DFT results

Crystal & Symmetry & Case & Functional & Remark & Result \\
\hline
praseodymium manganese silicide (PrMn2Si2) & I4/mmm & - & DFT-r2SCAN & - & high-frequency edge of the phonon DOS 358 cm-1; DOS-weighted average phonon frequency ωav 207 cm-1; first-moment Debye temperature 397 K; largest frequency gap in the phonon band structure 52 cm-1; zero-point vibrational energy 38.5 meV/atom; constant-volume specific heat capacity at 298 K 0.370 J g⁻¹ K⁻¹ \\
Ga5P2AsSb2 & R3m & - & DFT-PBEsol & - & formation energy -0.2 eV/atom \\
Ta3CoB5 & P-62m & - & DFT-r2SCAN & - & modulus of rigidity 204 GPa; modulus of elasticity in tension 500 GPa \\
indium silicide (In2Si5) & R-3m & - & DFT-PBEsol & doubtful & density of states within about 0.2 eV of the Fermi energy 0.364 states/eV per atom \\
copper indium tungsten oxide (CuIn2WO4) & P2_1/c & - & DFT-r2SCAN & - & mean atomic volume 14 Å^3/atom \\
C11H12N2O2 & P2_1 & - & r²SCAN+rVV10 shifted to the HSE06 gap & - & absorption threshold for vertical transitions at α = 1 μm⁻¹ 4.65 eV; calculated absorption onset relative to the band gap 0.03 eV; absorption threshold for vertical transitions at α = 10 μm⁻¹ 4.69 eV; coefficient of direct absorption for 589 nm light 0.00 per μm; theoretical maximum power conversion efficiency of a 0.5 μm thick solar cell from direct absorption 0.0 % \\
NbMn2Ga5 intermetallic & I4/mmm & - & DFT-r2SCAN & - & free-carrier plasma energy without interband screening 3.52 eV; minimum unscreened plasma energy over polarizations 3.10 eV; lowest plasmon excitation energy 15.69 eV; solar energy absorption of an opaque layer 45 %; daylight transmission at 10 nm thickness 19 %; hyperbolic window width 0.00 eV \\
MgAg2Cu intermetallic & I4/mmm & - & HSE12s & - & lowest zone-center optical phonon frequency (negative if imaginary) 84.38 cm-1 \\
PuF4 (plutonium(IV) fluoride) & Fmmm & - & r²SCAN+rVV10 & - & electron effective mass 10.00 m₀ \\
MgZnSe2 & I-42d & Zn on Se's site, in the growth that favours it most & r²SCAN+rVV10 with HSE06 band edges & further charges may be stable & formation energy ΔEf with the Fermi level at the center of the bandgap 2.97 eV \\
barium tungsten oxide (Ba2WO5) & P1 & - & DFT-HSE06 & - & net magnetization 0.0 μB per atom \\
cobalt iridium telluride (CoIrTe6) & R-3 & - & DFT-r2SCAN & - & NN Co–Te separation 2.56 Å; NN Ir–Te separation 2.65 Å \\
HfTa2W3 intermetallic & Cmm2 & - & DFT-r2SCAN & - & formation energy 0.1 eV/atom \\
PaP2 & P4/nmm & - & r²SCAN+rVV10, for the best-conducting or the mean polarisation & above a zero of ε1 at 1.10 eV that is too damped to count & first plasmon energy Ep (best-conducting or mean polarisation) 18.14 eV \\
swedenborgite Be4NaSbO7 & - & - & DFT-r2SCAN & signs depend on the cell's orientation & r33^el -0.17 pm/V; r13^el 0.09 pm/V; r51^el 0.09 pm/V \\
I-42d ZnSnP2(110) on P-4m2 AlInAs2(100) [zincblende (110)] & - & - & r²SCAN+rVV10 & not checked against measurements & barrier height for holes going from the film to the substrate -0.11 eV; barrier height for electrons going from the substrate to the film 0.04 eV \\